DFT results

HSE12s gives tetragonal ordered Mg$_{0.5}$Zn$_{0.5}$Pd (P4/mmm) a volume of the unit cell of 59.75 Å³ and a number of atoms in the cell of 4.
DFT-PBEsol predicts that tetragonal Ca$_4$Cu$_8$PbGeAs$_6$ (I$\bar{4}$2m) has a volume of the unit cell (Z = 2) of 709.2 Å³.
DFT-r2SCAN gives orthorhombic InAlPAs (Pmm2) a volume of the unit cell (8 atoms) of 193.7 Å³.
DFT (LDA) gives tetragonal IrSi (P4/nmm) a volume of the unit cell of 54.00 Å³ and a number of formula units Z of 2.